Rb3Zn2VF9 [P-3m1]
functional: r2SCAN+U
volume of the conventional unit cell (Z = 1): 211.6 Å³

Sr7ZnMn4Sb4O24 [P1]
functional: HSE06
volume of the conventional unit cell (Z = 1): 496.4 Å³

Sn4SSe2Te [Pmm2]
functional: optB86b-vdW
volume of the conventional unit cell (8 atoms): 222.9 Å³
volume per atom: 27.86 Å³

NaAgO2 [C2/m, monoclinic]
functional: r2SCAN
volume of the conventional unit cell: 103.4 Å³
number of atoms in the cell: 8

Co2Ni7 [P-31m, trigonal]
functional: r2SCAN
volume of the conventional unit cell (Z = 1): 94.86 Å³
volume per atom: 10.54 Å³

TiGeN2O [Cc, monoclinic]
functional: MACE-MPA-0 (machine-learned potential)
volume of the conventional unit cell: 317.4 Å³
number of atoms in the cell: 20
volume per atom: 15.87 Å³

NbTa2MoB4 [Amm2, orthorhombic]
functional: PET-MAD-S 1.6 (machine-learned potential)
volume of the conventional unit cell (Z = 2): 176.5 Å³

Nb2Al [I4/mmm, tetragonal]
functional: r2SCAN-L
volume of the conventional unit cell (Z = 2): 104.4 Å³

Mg2AsI6Br [P-1]
functional: HSE06
volume of the conventional unit cell (20 atoms): 886.2 Å³
volume per atom: 44.31 Å³

tetragonal YC2 [I4/mmm]
functional: HSE06
volume of the conventional unit cell: 82.88 Å³
number of formula units Z: 2
volume per atom: 13.81 Å³

ordered Hg0.6Zn0.4S [I-4m2, tetragonal]
functional: Stillinger-Weber (force field)
volume of the conventional unit cell: 456.9 Å³
number of atoms in the cell: 20

hcp Cd [P63/mmc, hexagonal]
functional: LDA
volume of the conventional unit cell: 40.03 Å³
number of atoms in the cell: 2

CdAg6Cl8 [Fm-3m]
functional: PET-OMat-S (machine-learned potential)
volume of the conventional unit cell: 1408 Å³
number of formula units Z: 4

Sr2NiH4 [I4/mmm, tetragonal]
functional: rSCAN
volume of the conventional unit cell: 200.1 Å³
number of atoms in the cell: 14

SnZr5N8 [R-3m, rhombohedral]
functional: PBE
volume of the conventional unit cell (hexagonal axes, Z = 3): 578.4 Å³
volume per atom: 13.77 Å³

SrCaZr2O6 [Pmc21]
functional: rigid-ion Morse (force field)
volume of the conventional unit cell: 269.5 Å³
number of formula units Z: 2

AgAuBr3 [P-1]
functional: r2SCAN+rVV10
volume of the conventional unit cell (Z = 2): 271.9 Å³

MgHg2STe2 [Cm, monoclinic]
functional: r2SCAN
volume of the conventional unit cell: 375.6 Å³
number of atoms in the cell: 12

Ti2CoAl3 [P4mm]
functional: PBEsol
volume of the conventional unit cell: 86.71 Å³
number of formula units Z: 1
volume per atom: 14.45 Å³

ordered Sc0.5Al0.5N [R-3m, rhombohedral]
functional: SevenNet-0 (machine-learned potential)
volume of the conventional unit cell (hexagonal axes): 120.3 Å³
number of atoms in the cell: 12

Ba3In2O6 [I4/mmm, tetragonal]
functional: r2SCAN
volume of the conventional unit cell: 382.5 Å³
number of formula units Z: 2

Na6Fe4O9 [P-1, triclinic]
functional: r2SCAN
volume of the conventional unit cell: 248.9 Å³
number of atoms in the cell: 19

SrMg2In2 [I4/mmm, tetragonal]
functional: optB86b-vdW
volume of the conventional unit cell: 281.5 Å³
number of formula units Z: 2

Zn3Ga2O6 [R3m, rhombohedral]
functional: r2SCAN
volume of the conventional unit cell (hexagonal axes): 364.5 Å³
number of formula units Z: 3